Calculated properties

At the DFT-r2SCAN level, PtMo₃V₄ (P4/mmm) shows a free-carrier plasma frequency of 3.49 eV, a root-mean-square Fermi velocity of 3.18 ×10⁵ m/s, a ρ0λ product of 14.0 ×10⁻¹⁶ Ω m², a min. plasma freq. of 3.41 eV, a max. plasma freq. of 3.65 eV and a figure of merit ρλ along the optimal transport axis of 12.1 ×10⁻¹⁶ Ω m².
At the PBEsol with the coupling to phonons, with spin-orbit coupling level, RuWTa₂ (Fm3̄m) shows a linear specific heat coefficient including spin-orbit effects of 2.48 mJ/(mol K²).
According to r2SCAN+U shifted to the HSE06 gap, CsNa2CeI6 (R3) has an absorption threshold for vertical transitions at α = 1 μm⁻¹ of 4.65 eV, a calculated absorption threshold measured from the band-gap energy of 0.46 eV, an absorption threshold for vertical transitions at α = 10 μm⁻¹ of 5.56 eV, a linear absorption coefficient (direct transitions, 589 nm) of 0.00 per μm and a η_max of an ideal 0.5 μm thick solar cell (direct transitions only) of 0.0 %.
At the DFT-HSE06 level, PaSc₃Na₄Te₈ (R3̄m) shows a calculated bandgap of 0.00 eV.
At the DFT-r2SCAN level, S substituting for Ge or Si at the NiSi₀.₅Ge₀.₅(010)/Si₀.₅Ge₀.₅(001) interface (1.62×10¹⁴ atoms/cm²) (remark: a lone dopant may differ; an idealized interface; this method failed its lab check) shows a barrier height for electrons (ΦB,n) of 0.52 eV and a hole Schottky barrier height of 0.08 eV.
At the DFT-HSE06 level, TaHfSeTe₃ (Pm) ((001) biaxial strain, ε = +1%) shows a calculated bandgap of 0.00 eV.
According to DFT-r2SCAN, AlRhFeTi (F4̄3m) has a hull distance of 0.0 meV atom⁻¹, a cohesive energy of 5.32 eV/atom and a crystal density of 7.46 g/cm3.
According to r2SCAN with spin–orbit coupling, free carriers (electrons) in Al₂SeO₆ (Pnnm) has a Seebeck coefficient (1e+18 cm⁻³ doping, 900 K) of -696 μV K⁻¹, a Seebeck coefficient (1e+19 cm⁻³ doping, 900 K) of -499 μV K⁻¹, a Seebeck coefficient (1e+20 cm⁻³ doping, 900 K) of -310 μV K⁻¹ and a Seebeck coefficient (1e+21 cm⁻³ doping, 900 K) of -162 μV K⁻¹.
According to r2SCAN+U, Ba2MnF7 (C2/c) has a crystal density of 4.85 g/cm3 and a ΔE vs. competing phases of 0 meV atom⁻¹.
At the DFT-r2SCAN level, La3AlC (Pm-3m) shows an elastic constant C11 of 108 GPa, an elastic constant C12 of 33.0 GPa and an elastic constant C44 of 36.9 GPa.
At the r2SCAN+D4 level, GaInS₂ (Pmn2₁) (uniaxially strained by -2.4% along [010]) shows a calculated bandgap of 2.37 eV.
According to DFT-r2SCAN, CrRbO₂ (P6₃/mmc) has an average volume per atom of 12.9 A^3/atom.
According to HSE06 with spin–orbit coupling, positive charge carriers (holes) in Nb₈Cu₂O₂₁ (C2/m) (remark: The holes are so heavy that they may hop rather than move in bands, which the calculation assumes) has a Seebeck coefficient (1e+18 cm⁻³ doping, 900 K) of 812 μV K⁻¹, a Seebeck coefficient (1e+19 cm⁻³ doping, 900 K) of 613 μV K⁻¹, a Seebeck coefficient (1e+20 cm⁻³ doping, 900 K) of 414 μV K⁻¹ and a Seebeck coefficient (1e+21 cm⁻³ doping, 900 K) of 210 μV K⁻¹.
According to DFT-r2SCAN, GeIrO₄ (Cmmm) has a relative change in magnetic moment per unit volumetric strain, (dM/M)/(dV/V) of 2.09 and a bulk modulus under hydrostatic loading of 263 GPa.
According to r2SCAN+rVV10 shifted to the HSE06 gap, SnSr₂GeSe₄ (P2/m) has a long-wavelength index of refraction of 2.96, a high-frequency dielectric constant ε∞ of 8.75, a refractive index at a wavelength of 589 nm of 3.43, a Δn (long-wavelength limit) of 0.118, a Δn at 589 nm of 0.233 and an absorption threshold for vertical transitions at α = 1 μm⁻¹ of 2.04 eV.
At the r2SCAN and r2SCAN+rVV10 level, SnAuAgBaSe₄ (C2) shows a high-frequency dielectric constant ε∞ of 7.37, a lattice contribution to the static dielectric constant of 5.03, a n of 2.71, a linear birefringence of 0.381, a sub-gap reflectivity R of 0.213 and an αe of 36.8 Å³ per formula unit.